Ba3 Ca1 Fe2 O9 [P-3m1, No. 164] | HSE06 hybrid DFT (remark: not the ground state) | unit cell volume (15 atoms): 196.7 Å³
Al1 Cu2 Pt1 [P4/mmm, No. 123] | MS2 | unit cell volume: 51.42 Å³ | number of atoms in the cell: 4
Zr2Si [I4/mcm] | r2SCAN meta-GGA | unit cell volume: 232.8 Å³ | number of atoms in the cell: 12
Au2 Cu1 In4 [R-3m, No. 166] | r2SCAN meta-GGA | unit cell volume (hexagonal axes): 458.8 Å³ | number of formula units Z: 3
Ag3 Na3 Sb2 [R-3m, No. 166] | r2SCAN+rVV10 | unit cell volume (hexagonal axes, Z = 3): 607.2 Å³
Al3 Cd1 Ga1 O8 Zn1 [R3m, No. 160] | MACE-MPA-0 (machine-learned potential) | unit cell volume (hexagonal axes): 443.1 Å³ | number of formula units Z: 3
Cu1 Rb1 Te1 [P4/nmm, No. 129] | GGA-PBE | unit cell volume: 181.7 Å³ | number of atoms in the cell: 6 | volume per atom: 30.28 Å³
α-germanium | DFT-LDA | unit cell volume: 177.4 Å³ | number of atoms in the cell: 8
Cu2 Ga1 In5 P4 S4 [I-42m, No. 121] | GGA-PBEsol | unit cell volume: 713.1 Å³ | number of formula units Z: 2
B1 Ba3 N3 [P4/mmm, No. 123] | PET-MAD-S 1.6 (machine-learned potential) | unit cell volume: 146.4 Å³ | number of formula units Z: 1
B1 Pd1 Pt1 [Fdd2, No. 43] | r2SCAN meta-GGA | unit cell volume (Z = 16): 610.1 Å³
Br2 Cu1 Ga1 I2 [C2, No. 5] | r2SCAN+rVV10 | unit cell volume: 384.5 Å³ | number of atoms in the cell: 12
Au1 Mg3 Pt2 [P4/mmm, No. 123] | OFR2 | unit cell volume: 95.09 Å³ | number of formula units Z: 1 | volume per atom: 15.85 Å³
CsIrO2 [R-3m] | SevenNet-l3i5 (machine-learned potential) | unit cell volume (hexagonal axes): 186.2 Å³ | number of formula units Z: 3
Ni1 Pd1 Rh4 [Amm2, No. 38] | GGA-PBEsol | unit cell volume: 159.3 Å³ | number of formula units Z: 2
As1 Cd3 P1 [Cmme, No. 67] | DFT-LDA | unit cell volume: 472.5 Å³ | number of atoms in the cell: 20 | volume per atom: 23.63 Å³
Ge1 Ti1 Zn2 [P4/mmm, No. 123] | GGA-PBEsol | unit cell volume: 57.68 Å³ | number of atoms in the cell: 4
In2 S1 Sc2 Se5 [Cm, No. 8] | r2SCAN+D3(BJ) | unit cell volume: 520.8 Å³ | number of atoms in the cell: 20 | volume per atom: 26.04 Å³
V3Si2O8 [P21/c] | HSE06 hybrid DFT | unit cell volume: 283.7 Å³ | number of atoms in the cell: 26 | volume per atom: 10.91 Å³
La1 N5 Si3 [P2_12_12_1, No. 19] | r2SCAN meta-GGA | unit cell volume: 427.3 Å³ | number of formula units Z: 4 | volume per atom: 11.87 Å³
delafossite AgTaN2 | PET-OMat-S (machine-learned potential) | unit cell volume (hexagonal axes, 12 atoms): 164.2 Å³ | volume per atom: 13.68 Å³
In3AlPAs3 [P3m1] | PET-MAD-S 1.6 (machine-learned potential) | unit cell volume: 210.6 Å³ | number of formula units Z: 1
In2 Ni1 Pd3 [P-3m1, No. 164] | HSE06 hybrid DFT | unit cell volume (6 atoms): 95.57 Å³ | volume per atom: 15.93 Å³
Cu4 Rh1 [I4/m, No. 87] | MACE-MPA-0 (machine-learned potential) | unit cell volume: 125.3 Å³ | number of formula units Z: 2
La2Be2GeSi [P-6m2] | r2SCAN meta-GGA | unit cell volume: 124.5 Å³ | number of formula units Z: 1
Hf1 Lu1 O4 Rb1 [P2/m, No. 10] | r2SCAN+rVV10 | unit cell volume (Z = 1): 123.5 Å³
Ag1 Au2 Zn2 [P4/mbm, No. 127] | r2SCAN meta-GGA | unit cell volume: 166.0 Å³ | number of formula units Z: 2
Bi3 O7 W1 [C2, No. 5] | r2SCAN meta-GGA | unit cell volume (44 atoms): 651.2 Å³
Cd1 O8 Zn3 [R-3, No. 148] | r2SCAN meta-GGA | unit cell volume (hexagonal axes): 370.2 Å³ | number of atoms in the cell: 36
Ir2InAl [P4/mmm] | HSE06 hybrid DFT | unit cell volume: 59.96 Å³ | number of formula units Z: 1
white tin (tin) | r2SCAN meta-GGA | unit cell volume (4 atoms): 110.4 Å³
C8H9CuN5O3S [P-1, No. 2] | r2SCAN+rVV10 | unit cell volume (Z = 2): 541.1 Å³